Simulation summary

Calculations on YBiO2Cl2 (space group P4mm) with r²SCAN yield a magnetic moment of 0.00 μB per formula unit.
Calculations on LuGdO3 (space group P3m1) with HSE03 (remark: another spin order may be lower) yield a magnetic moment of 7.0 μB per formula unit.
Calculations on Sr3(BO3)As (space group P63/mmc) with r²SCAN+rVV10 yield a magnetic moment of 0.00 μB per formula unit.
With PBE, we obtain for Mn3Co2Ni (space group P4/mmm) (remark: another spin order may be lower) a magnetic moment of 12.88 μB per formula unit.
Calculations on Ti15GeS32 (space group R-3m) with r²SCANh yield a magnetic moment of 0.00 μB per formula unit.
Calculations on LiNpZrSe4 (space group Imma) with r²SCAN+rVV10 yield a magnetic moment of 4.00 μB per formula unit.
Calculations on W5Se4S6 (space group R3m) with r²SCAN+D4 yield a magnetic moment of 0.00 μB per formula unit.
Calculations on Li2Mg3S4 (space group R-3m) with r²SCAN yield a magnetic moment of 0.00 μB per formula unit.
With r²SCAN, we obtain for LiMg2Ag2 (space group I4/mmm) a magnetic moment of 0.00 μB per formula unit.
Calculations on Sr2FeMoO6 (space group Fm-3m) with PBE yield a magnetic moment of 4.0 μB per formula unit.
Calculations on Mn2CoIn (space group F-43m) with HSE06 (remark: not the ground state) yield a magnetic moment of 10.48 μB per formula unit.
With r²SCAN, we obtain for NiPdAlGe2 (space group P3m1) a magnetic moment of 0.00 μB per formula unit.
With r²SCAN, we obtain for Be3N2 (space group Pmma) a magnetic moment of 0.00 μB per formula unit.
With r²SCAN, we obtain for Zr3Ti2Si3 (space group P63/mcm) a magnetic moment of 0.00 μB per formula unit.
With PBE, we obtain for Zr3FeAl2C (space group Fd-3m) (remark: another spin order may be lower) a magnetic moment of 0.8 μB per formula unit.
Calculations on SrPbO3 (space group R-3) with HSE06 yield a magnetic moment of 0.00 μB per formula unit.
With r²SCAN, we obtain for Mn5Fe5Ga2 (space group C2/m) a magnetic moment of 22.35 μB per formula unit.
Calculations on T2-phase NaNbO3 with r²SCAN yield a magnetic moment of 0.00 μB per formula unit.
With HISS, we obtain for ScHfCo2 (space group P4/mmm) a magnetic moment of 1.03 μB per formula unit.
With r²SCAN, we obtain for PbCuTe2O7 (space group Pbcm) a magnetic moment of 0.00 μB per formula unit.
Calculations on Pr2Pt5Cu5 (space group Pmmm) with r²SCAN (remark: 4f moments left out) yield a magnetic moment of 0.00 μB per formula unit.
With r²SCAN, we obtain for orthorhombic MnCoSi (space group Pnma) a magnetic moment of 3.97 μB per formula unit.
With r²SCAN, we obtain for beta-AgGaO2 a magnetic moment of 0.00 μB per formula unit.
Calculations on Li2Tl (space group Cmcm) with r²SCAN yield a magnetic moment of 0.00 μB per formula unit.
With r²SCAN, we obtain for Sc4Sn2N3 (space group P-3m1) a magnetic moment of 0.00 μB per formula unit.
Calculations on Sr2Ga2O5 (space group Ima2) with r²SCAN+rVV10 yield a magnetic moment of 0.00 μB per formula unit.
Calculations on CuNb2O6 (space group P-1) with PBEsol (remark: not the ground state) yield a magnetic moment of 1.00 μB per formula unit.
With r²SCAN+U, we obtain for calcite-type VBO3 (space group R-3c) a magnetic moment of 2.0 μB per formula unit.
With HSE06, we obtain for LiZnBO3 (space group Cm) a magnetic moment of 0.00 μB per formula unit.
With r²SCAN, we obtain for RaHfO3 (space group Pm-3m) a magnetic moment of 0.00 μB per formula unit.
With r²SCAN, we obtain for Tb2(O2)3 (space group R-3c) (remark: 4f moments left out) a magnetic moment of 0.00 μB per formula unit.
With r²SCAN, we obtain for Nd2Cu2O5 (space group Pbam) (remark: 4f moments left out) a magnetic moment of 0.00 μB per formula unit.